F1 Gd1 O1 [I4/m] was studied in r²SCAN, where its volume of the conventional unit cell (Z = 8) equals 502.3 Å³.
RbVCl6 [Imm2] was studied in PBEsol, where its conventional cell volume equals 462.2 Å³, its number of formula units Z equals 2 and its volume per atom equals 28.89 Å³.
Within r2SCAN+rVV10, Ba4ZnIn [P4/mmm] is found to have a unit cell volume (Z = 1) of 269.2 Å³ and a volume per atom of 44.87 Å³.
Within HSE06, Cs1 Hg1 Rb1 Te1 [P4/nmm] is found to have a unit-cell volume of 351.2 Å³ and a number of formula units Z of 2.
Bi1 Ge1 In1 [Cm] was studied in HSE06, where its unit-cell volume equals 155.0 Å³ and its number of formula units Z equals 2.
Mg4 Pb1 S1 Se2 Te2 [Cm] was studied in r²SCAN, where its cell volume V (20 atoms) equals 483.3 Å³.
Cd1 O2 Sr1 [Pnma] was studied in PBEsol, where its cell volume equals 237.4 Å³, its number of atoms in the cell equals 16 and its volume per atom equals 14.84 Å³.
Within vdW-DF-C09, C22H14 [P-1] (remark: doubtful: it relaxed to a cell whose proportions differ from the given one's by over 8%) is found to have a conventional cell volume of 618.3 Å³ and a number of atoms in the cell of 72.
Within PET-OMAD-S (machine-learned potential), Mo1 Ru2 [P3̄m1] is found to have a unit cell volume (3 atoms) of 42.72 Å³.
Within SevenNet-l3i5 (machine-learned potential), La3 Lu1 Mg4 [P4/mmm] is found to have a volume of the unit cell (Z = 1) of 239.0 Å³ and a volume per atom of 29.87 Å³.
Within BLYP, A15 Ti₃Au is found to have a unit cell volume (8 atoms) of 138.3 Å³.
In1 S3 Si1 [P3̄1m] was studied in vdW-DF3-opt2, where its cell volume (Z = 2) equals 216.7 Å³.
Within MACE-MPA-0 (machine-learned potential), fergusonite YNbO₄ [C2/c] is found to have a cell volume V of 308.8 Å³ and a number of formula units Z of 4.
Ge2 Pb1 Si8 Sn1 [P1] was studied in PET-OMat-S (machine-learned potential), where its cell volume V equals 281.0 Å³ and its number of atoms in the cell equals 12.
Within SevenNet-0 (machine-learned potential), Ag4 Ni1 [C2/m] is found to have a cell volume V of 165.2 Å³, a number of atoms in the cell of 10 and a volume per atom of 16.52 Å³.
Within PBEsol, Au4 Li1 [I4/m] is found to have a conventional cell volume of 162.8 Å³ and a number of atoms in the cell of 10.
ScAlO3 [R-3] was studied in PBE, where its unit cell volume (hexagonal axes) equals 308.4 Å³ and its number of atoms in the cell equals 30.
Within SevenNet-0 (machine-learned potential), La1 Mn2 O6 [P3̄1m] is found to have a unit cell volume of 113.6 Å³ and a number of formula units Z of 1.
Within SG4, YOs2P2 [I4/mmm] is found to have a volume of the conventional unit cell (10 atoms) of 155.2 Å³ and a volume per atom of 15.52 Å³.
Cr1 F3 Na1 [C2/c] was studied in r2SCAN+rVV10, where its volume of the unit cell equals 256.2 Å³ and its number of atoms in the cell equals 20.
Within rev-vdW-DF2, Pb1 Se4 W1 [P2/m] is found to have a volume of the conventional unit cell of 147.7 Å³ and a number of formula units Z of 1.
LiFeO2 [P43212] was studied in r2SCAN+U, where its unit cell volume (Z = 4) equals 184.3 Å³.
Cu2Sb-type MnAlGe was studied in SevenNet-0 (machine-learned potential), where its unit cell volume equals 90.35 Å³, its number of formula units Z equals 2 and its volume per atom equals 15.06 Å³.
Within MS-B86bl, Cs1 N2 Ta1 [I4̄2d] is found to have a unit cell volume of 353.4 Å³ and a number of atoms in the cell of 16.